Computed values

| crystal | symmetry | system | theory | result |
|---|---|---|---|---|
| Ti3CuAl2 | P2/m | (001) surface, 6.8 Å film | PBEsol+DMFT | γ 20.478 mJ/(mol K²) |
| tetragonal SrRuAgP | P4/nmm | - | r2SCAN | hull distance 51 meV/atom; cohesive energy of the solid 4.30 eV atom⁻¹; total DOS at the Fermi energy 0.47 per eV per atom; unrenormalised electronic heat capacity coefficient 4.44 mJ/(mol K²); density ρ 6.24 g/cm3 |
| BaAg2SiSe2S2 | C2 | - | r2SCAN+rVV10 | constant-volume heat capacity (Cv, 50 K) 82.4 J/(mol K); constant-volume heat capacity (Cv, 100 K) 132.0 J/(mol K); constant-volume heat capacity (Cv, 200 K) 170.4 J/(mol K); constant-volume heat capacity (Cv, 298 K) 184.0 J/(mol K); constant-volume heat capacity (Cv, 600 K) 195.2 J/(mol K); constant-volume heat capacity (Cv, 1000 K) 197.6 J/(mol K) |
| AgNi2Ga | P4/mmm | - | PBEsol+DMFT | γ 3.092 mJ/(mol K²) |
| tetragonal LaFeSi3(100) | I4mm | film thickness 4.1 Å | PBEsol+DMFT | γ 39.730 mJ/(mol K²) |
| Ag2GeSbTe4 | P2/m | - | r2SCAN+rVV10 | hull distance 18 meV/atom; cohesive energy of the solid 2.98 eV atom⁻¹; total DOS at the Fermi energy 0.27 per eV per atom; unrenormalised electronic heat capacity coefficient 5.04 mJ/(mol K²); density ρ 7.26 g/cm3; DFT+SOC formation energy -0.072 eV atom⁻¹ |
| monoclinic BaAsS3 | P21/c | - | r2SCAN+rVV10 | constant-volume heat capacity (Cv, 50 K) 40.0 J/(mol K); constant-volume heat capacity (Cv, 100 K) 74.5 J/(mol K); constant-volume heat capacity (Cv, 200 K) 103.0 J/(mol K); constant-volume heat capacity (Cv, 298 K) 113.5 J/(mol K); constant-volume heat capacity (Cv, 600 K) 121.5 J/(mol K); constant-volume heat capacity (Cv, 1000 K) 123.5 J/(mol K) |
| TlNbB2O6 | Pna21 | - | r2SCAN | entropy of lattice vibrations at 50 K 36 J/(mol K); entropy of lattice vibrations at 100 K 79 J/(mol K); entropy of lattice vibrations at 200 K 152 J/(mol K); entropy of lattice vibrations at 298 K 210 J/(mol K); entropy of lattice vibrations at 600 K 342 J/(mol K); entropy of lattice vibrations at 1000 K 456 J/(mol K) |